First-principles data

Task: estimate the AMSET without the carriers' screening of phonons (r²SCAN's bands fitted to HSE06's, with spin-orbit coupling) result for Bi4 Cd1 Se7 (P2_1/m, #11) (temperature: 900, bands: hse06, carriers: electrons, doping: 19).
Answer: thermoelectric power from AMSET for 10¹⁹ electrons/cm³ at 900 K -285 μV K⁻¹, maximum n-type power factor at 900 K (AMSET) 5.0 μW/(cm K²), maximum n-type power factor along the best axis at 900 K (AMSET) 11.4 μW/(cm K²), AMSET n-type PF_best/PF_worst at 900 K and the optimal doping for the best axis 23.0 and ZT at optimal n-type doping (T = 900 K, assumed κL) 0.37